DFT results

[DFT (PBEsol)] HfAuGa (space group F-43m) (remark: doubtful): mean electronic relative permittivity = 20.56, long-wavelength refractive index (mean over directions) = 4.534
[GAM] CaZn2TeO6 (space group R3): mean electronic relative permittivity = 3.865, long-wavelength refractive index (mean over directions) = 1.966, birefringence (extraordinary less ordinary index) = -0.034
[r2SCAN meta-GGA] LaCoPoO6 (space group P312), biaxial ε∥ = +4.5%, (0001) plane (remark: doubtful): mean electronic relative permittivity = 6.801, long-wavelength refractive index (mean over directions) = 2.608
[SG4] Ti3Si4C7 (space group R3m) (remark: doubtful): mean electronic relative permittivity = 12.89, long-wavelength refractive index (mean over directions) = 3.590